Task: estimate the r2SCAN+rVV10 result for Cd3Ba4Li2P6 (Cmcm).
Answer: bulk over shear modulus 1.41, longitudinal sound speed 4.53 km/s, transverse sound speed 2.74 km/s, mean sound speed 3.02 km/s, Debye temperature 309 K and minimum lattice thermal conductivity 0.65 W/(m K)

Task: estimate the DFT (r2SCAN) result for Ta5Ge3C (P63/mcm) (remark: metallic, and in good metals electrons carry most of the heat).
Answer: bulk over shear modulus 1.88, longitudinal sound speed 5.16 km/s, transverse sound speed 2.88 km/s, mean sound speed 3.20 km/s, Debye temperature 386 K and minimum lattice thermal conductivity 0.99 W/(m K)

Q: What does r2SCAN+rVV10 give for Ba6BiSb2As (P21/c)?
A: The bulk over shear modulus is 3.04, the longitudinal sound speed is 2.68 km/s, the transverse sound speed is 1.28 km/s, the mean sound speed is 1.44 km/s, the Debye temperature is 120 K and the minimum lattice thermal conductivity is 0.23 W/(m K).

Q: What does r2SCAN+rVV10 give for ErK3Cl6 (P21/c)?
A: The bulk over shear modulus is 2.25, the longitudinal sound speed is 3.34 km/s, the transverse sound speed is 1.76 km/s, the mean sound speed is 1.97 km/s, the Debye temperature is 192 K and the minimum lattice thermal conductivity is 0.41 W/(m K).

Q: What does DFT (r2SCAN) give for Cu3EuBa2O7 (Pmmm) (remark: metallic, and in good metals electrons carry most of the heat)?
A: The bulk over shear modulus is 1.95, the longitudinal sound speed is 5.49 km/s, the transverse sound speed is 3.03 km/s, the mean sound speed is 3.38 km/s, the Debye temperature is 423 K and the minimum lattice thermal conductivity is 1.1 W/(m K).
Measurements on it find a Debye temperature of 255 K (123, local value for Eu atoms only, 151Eu Mössbauer).

Task: estimate the DFT (r2SCAN) result for PdNi3Y2P4 (P-4m2) (remark: metallic, and in good metals electrons carry most of the heat).
Answer: bulk over shear modulus 2.40, longitudinal sound speed 5.98 km/s, transverse sound speed 3.09 km/s, mean sound speed 3.46 km/s, Debye temperature 420 K and minimum lattice thermal conductivity 1.1 W/(m K)

Task: estimate the DFT (r2SCAN) result for SmLiP4O12 (C2/c).
Answer: bulk over shear modulus 1.61, longitudinal sound speed 5.62 km/s, transverse sound speed 3.27 km/s, mean sound speed 3.63 km/s, Debye temperature 465 K and minimum lattice thermal conductivity 1.3 W/(m K)

Q: What does DFT (r2SCAN) give for InNa2 (C2221) (remark: metallic, and in good metals electrons carry most of the heat)?
A: The bulk over shear modulus is 1.76, the longitudinal sound speed is 3.10 km/s, the transverse sound speed is 1.76 km/s, the mean sound speed is 1.96 km/s, the Debye temperature is 189 K and the minimum lattice thermal conductivity is 0.39 W/(m K).